{"compound": "Mg3Zn4Se7", "space_group": "R3m", "method": "PBEsol", "m_h* (harmonic average over directions) [m_e]": 0.357, "Hill shear modulus [GPa]": 20.67, "isotropic Young's modulus in the Voigt–Reuss–Hill (VRH) scheme [GPa]": 55.26, "elastic stiffness constant C11 [GPa]": 90.45, "elastic stiffness constant C12 [GPa]": 41.01}
{"compound": "Co5Zn2SiB2", "space_group": "P4/mbm", "method": "r2SCAN", "intraband plasma frequency [eV]": 2.73, "rms band velocity at the Fermi level [×10⁵ m/s]": 3.49, "resistivity–mean free path product (ρλ) [×10⁻¹⁶ Ω m²]": 25.3, "lowest plasma frequency ω_p [eV]": 2.27, "largest principal value of ω_p [eV]": 3.47, "resistivity–mean free path product along the best axis [×10⁻¹⁶ Ω m²]": 15.9}
{"compound": "amorphous Ta2O5", "system": "point defect Mo_{Ta}, arithmetic mean over sites", "method": "HSE06", "remark": "this method failed its lab check; a learned potential made the glass", "U_eff (q = 0) [eV]": 0.72, "U_eff (q = -1) [eV]": 0.69}
{"compound": "S dissolved in Al at 800 K", "method": "r2SCAN", "GB segregation free energy [eV]": -1.04, "minimum segregation energy [eV]": -1.35, "solute misfit volume [Å³]": 6.94}